Simulation summary

## In2AlAs2Bi [Imm2, no. 44]
PET-OMat-S (machine-learned potential) results
cell volume: 369.0 Å³
number of formula units Z: 2

## Rb4Sn3Cl10 [I4/mmm, no. 139]
r2SCAN+rVV10 results
cell volume: 1154 Å³
number of atoms in the cell: 34

## pyrite-type platinum dinitride
optB86b-vdW results
cell volume (12 atoms): 113.1 Å³

## Zr4CoPd4Pb4 [P-43m, no. 215]
r2SCAN results
cell volume (13 atoms): 272.5 Å³

## Mg2BeS3 [Cc, no. 9]
r2SCAN results
cell volume: 470.3 Å³
number of formula units Z: 4

## LuLi3Ag2 [C2/m, no. 12]
r2SCAN results
remark: doubtful
cell volume: 229.5 Å³
number of formula units Z: 2
volume per atom: 19.13 Å³

## SrYS2 [P4/nmm]
PBE results
cell volume: 192.4 Å³
number of atoms in the cell: 8

## PbCdSe2 [R-3m, no. 166]
PBEsol results
cell volume (hexagonal axes, Z = 6): 605.1 Å³

## Sc6GeC [P2/m]
r2SCAN results
cell volume (8 atoms): 179.2 Å³

## Ca2NdAg2 [P4/mbm, no. 127]
r2SCAN results
cell volume (Z = 2): 286.4 Å³

## ZrTa7C8 [P2/m, no. 10]
PBEsol results
cell volume (16 atoms): 178.4 Å³

## Pt2CuAl [P4/mmm]
HSE06 results
cell volume: 55.09 Å³
number of formula units Z: 1